Simulation summary

| Compound | Space group | Functional | Remark | net magnetisation [μB per formula unit] |
|---|---|---|---|---|
| PtNi4 | I4/m | WC | - | 2.92 |
| ErOF | P4/nmm | r²SCAN | 4f moments left out | 0.00 |
| Co15Ni8B6 | Fm-3m | r²SCAN | - | 25.99 |
| MnP-type WP | Pnma | r²SCAN | - | 0.00 |
| BiMgNi2O6 | R3 | r2SCAN+rVV10 | the magnetic order is undecided | 3.0 |
| FeCo2NiB2 | Fmm2 | DFT-LDA | another spin order may be lower | 3.83 |
| Th2ICl7 | C2 | r2SCAN+rVV10 | - | 0.00 |
| NiPdO3 | R3c | r2SCAN+U | - | 0.00 |